Calculated properties

Crystal & Space group & Functional & Result \\
\hline
CuZn2F8 & C2/m, #12 & r2SCAN & isochoric heat capacity (50 K) 41 J/(mol K); isochoric heat capacity (100 K) 111 J/(mol K); isochoric heat capacity (200 K) 197 J/(mol K); isochoric heat capacity (298 K) 233 J/(mol K); isochoric heat capacity (600 K) 263 J/(mol K); isochoric heat capacity (1000 K) 271 J/(mol K) \\
Ba3Ag4Au2 & C2/m & r2SCAN & energy above hull 0.0 meV/atom; cohesive energy 3.20 eV/atom; states at Fermi level 0.33 per eV per atom; unenhanced Sommerfeld coefficient 7.02 mJ/(mol K²); density 7.82 g/cm³; formation energy with spin-orbit coupling -0.480 eV/atom \\